DFT results

YMg₁₁Ni (space group C2/m, No. 12)
functional: r²SCAN
CIE L*: 88
a* value: 0.00
yellowness (b*): -2
CIE 1976 a,b chroma: 2

Tl₂ZnSnTe₄ (space group I4̄2m, No. 121), (110)-oriented surface
functional: r²SCAN+rVV10
remark: may be polar
surface energy per unit area: 0.56 J/m²

AgTaO₃ (silver tantalate) (space group R3̄c, No. 167), O-site N (N_{O}), assuming phase equilibrium with the bulk decomposition products
functional: r²SCAN with HSE06 band edges
remark: further charges may be stable
formation energy (E_F = E_g/2): 4.97 eV

NaLiPuCl6 (space group P-31c)
functional: r²SCAN+rVV10
energy above the convex hull: 0.0 meV per atom
cohesive energy E_c: 3.74 eV/atom
density: 3.58 g/cm3
heat of formation with spin-orbit effects included: -2.158 eV/atom

CuCo2O4 (space group Imma), at 300 K
functional: r²SCAN+U
lattice thermal conductivity (k_L): 42 W/m·K
monoisotopic lattice thermal conductivity: 43 W/m·K
lattice thermal conductivity at a grain size of 100 nm: 17 W/m·K
phonon thermal diffusivity D_ph: 14 mm²/s
C_V/V: 3.11 MJ/(m³ K)
heat-capacity-weighted anharmonic phonon linewidth as a percentage of frequency: 0.56

BaCoP (space group Cmce, No. 64)
functional: r²SCAN
total magnetic moment per atom: 0.00 Bohr magnetons per atom

Ti₁₀CoSb₅ (space group I422, No. 97)
functional: r²SCAN
Fermi-level density of states g(E_F) in the presence of SOC: 0.76 per eV per atom

Cu₂MnSiS₄ (space group I4̄2m, No. 121)
functional: r²SCAN
1D u_rms(Cu) at 298 K: 0.123 Å
1D u_rms(Mn) at 298 K: 0.113 Å
1D u_rms(Si) at 298 K: 0.085 Å
1D u_rms(S) at 298 K: 0.094 Å